Within PBEsol, with HSE06's band energies, cubic Sc2SrSe4 (No. 227) is found to have an acoustic-phonon contribution to the hole resistivity, to the nearest 5% of 10 %, a τm (holes) of 4 fs, a hole mobility μh along the most favorable axis, calculated with full matrix elements of 3 cm² V⁻¹ s⁻¹, a magnitude of the thermoelectric power α for hole doping of 10¹⁸ cm⁻³ within that model of 660 μV K⁻¹, a hole DOS effective mass from the HSE06 band structure of 7.33 m₀ and a p-type weighted mobility of 61 cm² V⁻¹ s⁻¹.